Calculated properties

HSE06 predicts that C2H5N3S2 (P2_1, No. 4) has a computed lowest direct bandgap of 3.24 eV and a computed band gap with SOC of 3.18 eV. r2SCAN+rVV10 gives Rb3ScNp2Te6 (C2/m, No. 12) a μ_0M_s of 0.21 T. r2SCAN predicts that TiRh6Ga (P4/mmm) has a bulk resistivity times mean free path along the axis where the product is largest of 11.0 ×10⁻¹⁶ Ω m². r2SCAN+rVV10 with HSE06 band edges predicts that GeTe(100) (Fm-3m) deposited on PrOBr(001) (P4/nmm) (remark: 4f levels left out) has a valence band offset ΔE_v (positive if lower in PrOBr) of 3.50 eV and a conduction band offset ΔE_c (positive if lower in PrOBr) of -1.60 eV.